Simulation summary

HSE06 predicts that Br$_{i}$ in a-Zr$_2$Al$_2$O$_7$ (remark: this method missed its lab check; a learned potential made the glass; only 3 of 6 sites gave a value) has a SD of vertical charge transition level from E$_{VBM}$ across defect sites (q: -1 → 0) of 0.36 eV.
HSE06 gives Re on Ti's site in amorphous TiO2 (remark: this method missed its lab check; a learned potential made the glass; only 2 of 6 sites gave a value) a SD of vertical charge transition level from E$_{VBM}$ across defect sites (q: +1 → 0) of 0.14 eV and a SD of vertical charge transition level from E$_{VBM}$ across defect sites (q: -1 → 0) of 0.31 eV.
HSE06 predicts that Bi$_{La}$ in a-LaAlO$_3$ (remark: this method missed its lab check; a learned potential made the glass; often inside a band) has a SD of vertical charge transition level from E$_{VBM}$ across defect sites (q: +1 → +2) of 0.15 eV and a SD of vertical charge transition level from E$_{VBM}$ across defect sites (q: 0 → +1) of 0.07 eV.
HSE06 predicts that Pt$_{Si}$ in a-Hf$_2$Si$_2$N$_2$O$_5$ (remark: this method missed its lab check in oxides; a learned potential made the glass) has a SD of vertical charge transition level from E$_{VBM}$ across defect sites (q: +1 → 0) of 1.13 eV, a SD of vertical charge transition level from E$_{VBM}$ across defect sites (q: 0 → -1) of 0.42 eV, a SD of vertical charge transition level from E$_{VBM}$ across defect sites (q: -1 → 0) of 0.32 eV, a SD of vertical charge transition level from E$_{VBM}$ across defect sites (q: -1 → -2) of 0.40 eV, a SD of vertical charge transition level from E$_{VBM}$ across defect sites (q: -2 → -1) of 0.45 eV and a SD of vertical charge transition level from E$_{VBM}$ across defect sites (q: -3 → -2) of 0.62 eV.
HSE06 predicts that Pb$_{Ga}$ in a-InGaZnO$_4$ (remark: this method missed its lab check; a learned potential made the glass; often inside a band) has a SD of vertical charge transition level from E$_{VBM}$ across defect sites (q: 0 → -1) of 0.23 eV.
HSE06 gives Ge$_{Al}$ in a-Al$_2$O$_3$ (remark: this method missed its lab check; a learned potential made the glass) a SD of vertical charge transition level from E$_{VBM}$ across defect sites (q: +1 → 0) of 0.23 eV, a SD of vertical charge transition level from E$_{VBM}$ across defect sites (q: 0 → +1) of 0.44 eV, a SD of vertical charge transition level from E$_{VBM}$ across defect sites (q: 0 → -1) of 0.29 eV and a SD of vertical charge transition level from E$_{VBM}$ across defect sites (q: -1 → 0) of 0.62 eV.